compound; symmetry; case; functional; result
MoLa2O6; I41/acd, No. 142; hole transport; HSE06 + spin-orbit coupling; "Seebeck coefficient at 900 K (doping 1e+18 per cm³) 830 μV/K; Seebeck coefficient at 900 K (doping 1e+19 per cm³) 632 μV/K; Seebeck coefficient at 900 K (doping 1e+20 per cm³) 433 μV/K; Seebeck coefficient at 900 K (doping 1e+21 per cm³) 233 μV/K"
BiSc3B4O12; R32, No. 155; hole transport; r2SCAN + spin-orbit coupling; "Seebeck coefficient at 900 K (doping 1e+18 per cm³) 784 μV/K; Seebeck coefficient at 900 K (doping 1e+19 per cm³) 586 μV/K; Seebeck coefficient at 900 K (doping 1e+20 per cm³) 388 μV/K; Seebeck coefficient at 900 K (doping 1e+21 per cm³) 188 μV/K"
Sc3TaO7; C2221; electrons; r2SCAN + spin-orbit coupling; "Seebeck coefficient at 900 K (doping 1e+18 per cm³) -786 μV/K; Seebeck coefficient at 900 K (doping 1e+19 per cm³) -588 μV/K; Seebeck coefficient at 900 K (doping 1e+20 per cm³) -390 μV/K; Seebeck coefficient at 900 K (doping 1e+21 per cm³) -198 μV/K"
TbAsO4; I41/amd; electrons; r2SCAN + spin-orbit coupling; "Seebeck coefficient at 900 K (doping 1e+18 per cm³) -540 μV/K; Seebeck coefficient at 900 K (doping 1e+19 per cm³) -343 μV/K; Seebeck coefficient at 900 K (doping 1e+20 per cm³) -162 μV/K"